## Cu2NaAsS4 in Pmn21, no. 31
r2SCAN meta-GGA results
cell volume (Z = 2): 324.5 Å³
volume per atom: 20.28 Å³

## NiB7P9 in P3m1
r2SCAN meta-GGA results
unit cell volume: 207.7 Å³
number of formula units Z: 1

## FeS (iron sulfide) in I-4m2, no. 119
r2SCAN meta-GGA results
conventional cell volume (4 atoms): 75.36 Å³

## 2H-GaS
PBE+D4 results
volume of the conventional unit cell (Z = 4): 169.5 Å³

## Cd5Zn intermetallic in P-6m2, no. 187
optB86b-vdW results
unit-cell volume: 124.0 Å³
number of atoms in the cell: 6

## La6As3P2Te in C2/m, no. 12
r2SCAN+rVV10 results
unit-cell volume (24 atoms): 708.0 Å³

## Fe6CoPt intermetallic in P4/mmm, no. 123
PET-OMat-S (machine-learned potential) results
unit cell volume: 98.70 Å³
number of atoms in the cell: 8

## Li3As (lithium arsenide) in Immm, no. 71
r2SCAN meta-GGA results
unit cell volume (8 atoms): 114.0 Å³

## Ti6AlGaC (titanium aluminum gallium carbide) in F-43m, no. 216
r2SCAN meta-GGA results
cell volume V (36 atoms): 552.9 Å³

## half-Heusler CoZrSb
revPBE results
volume of the unit cell (Z = 4): 230.2 Å³
volume per atom: 19.18 Å³

## ordered In0.5Ga0.5Sb in P3m1, no. 156
r2SCAN meta-GGA results
unit cell volume (4 atoms): 128.2 Å³

## Na3Ba2PaTe6 (sodium barium protactinium telluride) in C2/m, no. 12
r2SCAN+rVV10 results
unit-cell volume: 859.4 Å³
number of atoms in the cell: 24